Simulation summary

CuPO4 in P21/c, no. 14 by r²SCAN -> electron DOS mass m_de 5.2 m₀, 300 K effective density of conduction-band states N_C 3e+20 cm^-3, gap to the next-higher conduction band 0.27 eV, hole effective mass 2.8 m₀, m*_DOS,h 2.9 m₀, N_v at 300 K 1.3e+20 cm^-3
CoPt(NH3)4(C2O4)2·4H2O in I222 by r²SCAN+U+rVV10 -> electron DOS mass m_de 13 m₀, 300 K effective density of conduction-band states N_C 1.2e+21 cm^-3, gap to the next-higher conduction band in the same spin channel 0.07 eV, spin splitting between the conduction band edges 0.01 eV, hole effective mass 30 m₀, m*_DOS,h 14 m₀
CsTi2(PO3F)2(PO4)F2 in P2/c, no. 13 by r²SCAN -> electron DOS mass m_de 7.4 m₀, 300 K effective density of conduction-band states N_C 5e+20 cm^-3, gap to the next-higher conduction band 0.00 eV, hole effective mass 4.1 m₀, m*_DOS,h 5.5 m₀, N_v at 300 K 3.2e+20 cm^-3
ZnIrF6 in P-31c by r²SCAN -> electron DOS mass m_de 33 m₀, 300 K effective density of conduction-band states N_C 4.7e+21 cm^-3, gap to the next-higher conduction band in the same spin channel 2.20 eV, hole effective mass 19 m₀, m*_DOS,h 22 m₀, N_v at 300 K 2.7e+21 cm^-3
CaNb2O6 in P-31m by r²SCAN -> electron DOS mass m_de 10 m₀, 300 K effective density of conduction-band states N_C 8.1e+20 cm^-3, gap to the next-higher conduction band 0.06 eV, hole effective mass 3.5 m₀, m*_DOS,h 9.4 m₀, N_v at 300 K 7.2e+20 cm^-3
GaSnAsO6 in P-31c, no. 163 by r²SCAN -> electron DOS mass m_de 0.23 m₀, 300 K effective density of conduction-band states N_C 2.8e+18 cm^-3, gap to the next-higher conduction band 2.86 eV, hole effective mass 4.5 m₀, m*_DOS,h 12 m₀, N_v at 300 K 1e+21 cm^-3
Rb3As2Cl9 in P-3m1, no. 164 by r²SCAN+rVV10 -> electron DOS mass m_de 1.4 m₀, 300 K effective density of conduction-band states N_C 4e+19 cm^-3, gap to the next-higher conduction band 0.20 eV, hole effective mass 1.0 m₀, m*_DOS,h 1.5 m₀, N_v at 300 K 4.6e+19 cm^-3
Sr3Ti2MoO9 in C2/m, no. 12 by r²SCAN+U -> electron DOS mass m_de 1.4 m₀, 300 K effective density of conduction-band states N_C 4.1e+19 cm^-3, gap to the next-higher conduction band in the same spin channel 0.46 eV, hole effective mass 2.3 m₀, m*_DOS,h 4.3 m₀, N_v at 300 K 2.2e+20 cm^-3
Rb2MgZnP2 in Ibam, no. 72 by r²SCAN+rVV10 -> electron DOS mass m_de 0.43 m₀, 300 K effective density of conduction-band states N_C 7.2e+18 cm^-3, gap to the next-higher conduction band 0.41 eV, hole effective mass 0.73 m₀, m*_DOS,h 2.0 m₀, N_v at 300 K 7e+19 cm^-3
K2NiWO2(PO4)2 in P41212 by r²SCAN+U -> electron DOS mass m_de 3.8 m₀, 300 K effective density of conduction-band states N_C 1.9e+20 cm^-3, gap to the next-higher conduction band in the same spin channel 0.00 eV, spin splitting between the conduction band edges 0.11 eV, hole effective mass 6.9 m₀, m*_DOS,h 6.9 m₀
BaFeBr4 in I4122, no. 98 by r²SCAN+U+rVV10 -> electron DOS mass m_de 11 m₀, 300 K effective density of conduction-band states N_C 9.4e+20 cm^-3, gap to the next-higher conduction band in the same spin channel 0.21 eV, hole effective mass 13 m₀, m*_DOS,h 10 m₀, N_v at 300 K 8.1e+20 cm^-3
Ni5(SeO3)4Cl2 in P-1, no. 2 by r²SCAN+U -> electron DOS mass m_de 5.8 m₀, 300 K effective density of conduction-band states N_C 3.5e+20 cm^-3, gap to the next-higher conduction band in the same spin channel 0.00 eV, spin splitting between the conduction band edges 0.42 eV, hole effective mass 23 m₀, m*_DOS,h 8.4 m₀
Cs2TeAt6 in Fm-3m, no. 225 by r²SCAN+rVV10 -> electron DOS mass m_de 0.44 m₀, 300 K effective density of conduction-band states N_C 7.4e+18 cm^-3, gap to the next-higher conduction band 1.62 eV, hole effective mass 0.98 m₀, m*_DOS,h 3.7 m₀, N_v at 300 K 1.8e+20 cm^-3
CaBiO(CO3)F in Pcca, no. 54 by r²SCAN -> electron DOS mass m_de 0.92 m₀, 300 K effective density of conduction-band states N_C 2.2e+19 cm^-3, gap to the next-higher conduction band 0.38 eV, hole effective mass 9.8 m₀, m*_DOS,h 8.1 m₀, N_v at 300 K 5.8e+20 cm^-3
PbMgNiF6 in P-31c, no. 163 by r²SCAN+U -> electron DOS mass m_de 11 m₀, 300 K effective density of conduction-band states N_C 9.1e+20 cm^-3, gap to the next-higher conduction band in the same spin channel 0.02 eV, hole effective mass 2.3 m₀, m*_DOS,h 3.5 m₀, N_v at 300 K 1.6e+20 cm^-3
K2TiI4Cl2 in C2/m, no. 12 by r²SCAN+rVV10 -> electron DOS mass m_de 3.4 m₀, 300 K effective density of conduction-band states N_C 1.6e+20 cm^-3, gap to the next-higher conduction band 0.17 eV, hole effective mass 0.86 m₀, m*_DOS,h 1.3 m₀, N_v at 300 K 3.9e+19 cm^-3